Computed values

crystal & space group & theory & result \\
\hline
Ca2MnSF4 & P63/mmc & r²SCAN+U & cell volume V 250.2 Å³; number of atoms in the cell 16 \\
Ga$_4$PSb$_3$ & #215 & PBEsol & cell volume V 209.8 Å³; number of formula units Z 1 \\
Sr3V2O8 & C2 & PBEsol & cell volume V (26 atoms) 358.7 Å³ \\
CsAs$_4$O$_6$I & #191 & optB86b-vdW & cell volume V (12 atoms) 238.0 Å³ \\
Sn$_2$Pt$_2$S$_7$Te & #8 & PBEsol & cell volume V 547.7 Å³; number of formula units Z 2 \\
MgZrO3 & R-3c & r2SCAN & cell volume V (hexagonal axes) 361.5 Å³; number of formula units Z 6; volume per atom 12.05 Å³ \\
Ag & - & r2SCAN & cell volume V 69.16 Å³; number of atoms in the cell 4 \\
Ti$_3$C & #167 & r2SCAN & cell volume V (hexagonal axes) 345.2 Å³; number of atoms in the cell 24 \\